Ba4Hf3O10 [I4/mmm, No. 139], electrons in the conduction band
functional: r2SCAN + spin-orbit coupling
maximum PF/τ at room temperature: 11 ×10¹⁰ W/(m K² s)
maximum PF/τ at 600 K: 26 ×10¹⁰ W/(m K² s)
maximum PF/τ at 900 K: 42 ×10¹⁰ W/(m K² s)

Ba2CrPaS6 [P21/c, No. 14]
functional: r²SCAN
Weiss temperature θW: -88 K

NaLaRu2O8 [P1, No. 1]
functional: r2SCAN shifted to the HSE06 gap
calculated absorption threshold measured from the band-gap energy: 0.00 eV
direct-transition absorption onset at α = 10 × 10⁴ cm⁻¹: 2.61 eV
absorption coefficient at 589 nm from direct transitions: 0.00 per μm
ideal PCE at 0.5 μm absorber thickness (direct transitions only): 13.2 %

YRhO3 [C2/c]
functional: r²SCAN
electron DOS effective mass: 8.9 m0
effective conduction band density of states (300 K): 6.7e+20 cm^-3
energy separation to the next conduction band: 0.00 eV
effective hole mass: 5.2 m0
m*_DOS,h: 8.7 m0
effective density of states at the valence band edge at room temperature: 6.5e+20 cm^-3

Rh4Ni3Ge [I4/mmm], (100) surface, 5.7 Å film
functional: HSE03
calculated band gap: 0.00 eV

ZrS2/MoSSe vdW heterojunction
functional: r2SCAN+rVV10 with HSE06 band edges
band offset CBM(ZrS2) − CBM(MoSSe): -1.31 eV

BeAu2I3Br [Cm, No. 8]
functional: GGA-PBEsol
mean Au-site bond distance (CN = 4): 2.770 Å

Sr5Zn3 [I4/mcm, No. 140]
functional: r²SCAN
magnetization: 0.013 T
DOS spin polarization at EF: -19 %

C3H6N8 [P-1, No. 2]
functional: HISS
remark: doubtful
mh* (harmonic average over directions): 2.675 m0

Y9Al3N2 [P-3m1, No. 164], neutral Al on the N site, 28 atoms per supercell
functional: r2SCAN+SOC
density of states within about 0.4 eV of the Fermi energy: 0.650 states/eV per atom

LiVO2 [C2/m, No. 12]
functional: r2SCAN+U
rms displacement of Li along the a axis at 298 K: 0.124 Å
rms displacement of Li along the b axis at 298 K: 0.123 Å
rms vibrational amplitude of lithium in the c direction at 298 K: 0.108 Å
rms displacement of V along the a axis at 298 K: 0.058 Å
rms displacement of V along the b axis at 298 K: 0.056 Å
rms vibrational amplitude of vanadium in the c direction at 298 K: 0.065 Å

MgHfCoRh [F-43m, No. 216]
functional: r²SCAN
average Bader charge of Mg: 1.58 e
average Bader charge of Hf: 1.48 e
average Bader charge of Co: -1.05 e
average Bader charge of Rh: -2.02 e

Ba7PdAu4 [Cm, No. 8]
functional: r²SCAN
Vzz at the Pd nucleus: -1.10 ×10²¹ V/m²
absolute value of the nuclear quadrupole coupling constant of palladium: 17.5 MHz
highest NQR transition frequency for Pd: 5.20 MHz

AuCu3-type TmPt3
functional: r²SCAN
modulus of elasticity in shear: 84.2 GPa
E: 221 GPa
Poisson's ratio (μ): 0.31
volumetric mass density: 18.8 g/cc
bulk modulus (K): 199 GPa
universal anisotropy index A^U: 0.25

K4ScPu3S8 [R-3m, No. 166]
functional: r2SCAN+rVV10
electron effective mass m*: 8.80 m0

Sr2CuAsP [Pmmn, No. 59]
functional: r2SCAN+rVV10
absolute value of the nuclear quadrupole coupling constant of copper: 32.9 MHz
highest NQR transition frequency for Cu: 16.6 MHz
Vzz at the As nucleus: 15.9 ×10²¹ V/m²
ηQ(As): 0.58
absolute value of the nuclear quadrupole coupling constant of arsenic: 119 MHz
highest NQR transition frequency for As: 62.9 MHz

perovskite PrScO3(001) deposited on cubic InP(110)
functional: r2SCAN+rVV10 with HSE06 band edges
remark: 4f levels left out
band offset VBM(PrScO3) − VBM(InP): -2.42 eV
band offset CBM(PrScO3) − CBM(InP): 2.26 eV

NaTlTa2O7 [Imma]
functional: r2SCAN+rVV10
volumetric mass density: 8.26 g/cc
energy relative to the most stable decomposition products: 0 meV atom⁻¹
cohesive energy: 6.19 eV/atom

K2PtCl6-type K2SiH6
functional: r²SCAN
polycrystalline Poisson's ratio ν (Hill average): 0.246
polycrystalline longitudinal sound velocity: 4.893 km s⁻¹
S-wave velocity of the polycrystalline material: 2.839 km s⁻¹
θD from elastic constants: 399.8 K

Ni37O40 [I4/mmm, No. 139]
functional: r2SCAN+U
volumetric mass density: 6.47 g/cc
energy relative to the most stable decomposition products: 7 meV atom⁻¹

CrO2 [Pnma]
functional: HSE
calculated minimum vertical gap between the valence and conduction bands: 0.80 eV

wolframite-type MgMoO4 [P2/c, No. 13], (110) surface, outermost layer 2 O, subsurface MgMo, from the bulk band edges
functional: r²SCAN
surface ionisation energy: 8.28 eV

RuAl on AlGaSb2(001)
functional: r²SCAN
interfacial energy σ: 0.76 J m⁻²

Hg5SeTe4 [I-4], (100) surface, 15.3 Å film
functional: HSE
calculated direct band gap: 1.305 eV